Q: What does r2SCAN+U+rVV10 give for Br5CsCuTl2 in I422, tetragonal?
A: The net spin moment is 0.00 μ_B/atom.

Q: What does DFT (r2SCAN) give for SmSc2O4Cl in P4/mmm?
A: The net spin moment is 0.62 μ_B/atom.

Q: What does DFT (r2SCAN) give for MoO3 in R3m, rhombohedral?
A: The net spin moment is 0.00 μ_B/atom.

Q: What does DFT (r2SCAN) give for Mn2Hf3S8 in C2/m?
A: The net spin moment is 0.00 μ_B/atom.

Task: estimate the r2SCAN+rVV10 result for Cl8NbSn2 in C2/m, monoclinic.
Answer: net spin moment 0.00 μ_B/atom

Task: estimate the DFT (r2SCAN) result for Al7Ru8SiTa2 in Amm2, orthorhombic.
Answer: net spin moment 0.00 μ_B/atom

Task: estimate the DFT (r2SCAN) result for Fe5Si2B in I4/mcm.
Answer: net spin moment 0.00 μ_B/atom

Task: estimate the r2SCAN+U result for 1T-Li2NiO2.
Answer: net spin moment 0.00 μ_B/atom